Computed values

When BaCdPF [P4/nmm] is calculated with r²SCAN+rVV10 (remark: or more), the effective hole mass m_h* along the direction of largest mass is 50 m_e.